DFT results

According to AMSET without the carriers' screening of phonons (r2SCAN's bands fitted to HSE06's, with spin-orbit coupling), rhombohedral Bi3InS6 (space group R3m) has a μp at 600 K from AMSET of 7 cm²/(V s), a (S²σ)_max for hole doping (AMSET, T = 600 K) of 2.1 μW/(cm K²), an AMSET thermopower at 600 K for 10¹⁹ cm⁻³ hole doping of 333 μV K⁻¹, a p-type zT_max at 600 K for an assumed κ_lat of 0.12, an AMSET hole mobility along the second-best axis at 600 K of 8 cm²/(V s) and a polar optical phonon scattering rate of holes in the pure crystal at 600 K of 229.2 per ps.